Calculated properties

ScTiCo (P-62m) was studied in r2SCAN meta-GGA, where its density of states at the Fermi level equals 1.14 per eV per atom.

Within r2SCAN meta-GGA, CaMgIrGe2 (I-4m2) is found to have a density of states at the Fermi level of 0.57 per eV per atom.

Within r2SCAN meta-GGA, CaCoCuGe2 (I-4m2) is found to have a density of states at the Fermi level of 0.46 per eV per atom.

Sr2Ni2Ir (Immm) was studied in r2SCAN meta-GGA, where its density of states at the Fermi level equals 0.57 per eV per atom.